| Formula | Symmetry | Case | Method | HSE06-BTE ⟨κ_l⟩ at 300 K [W/mK] | min. principal κ_L (300 K, BTE, HSE06) [W/mK] | max/min LTC anisotropy at 300 K (DFT-HSE06 + BTE) | Mode-averaged relative phonon linewidth ⟨Γ/ω⟩ (HSE06 + BTE, 300 K) [%] | off-diagonal share of the lattice thermal conductivity at 300 K in an HSE06 BTE calculation [%] | Average lattice thermal conductivity at 300 K for a grain size of 1 nm (BTE, HSE06) [W/mK] | measured |
|---|---|---|---|---|---|---|---|---|---|---|
| h-magnesium oxide | P6₃/mmc | temperature: 300, grain: 1 | Boltzmann equation in the hybrid HSE06 | 78.00 | 56.09 | 2.17 | 0.80 | 0.00 | 2.57 | MgO (Fm-3m): thermal conductivity = 38 W/(m K) (ceramic, 298 K) |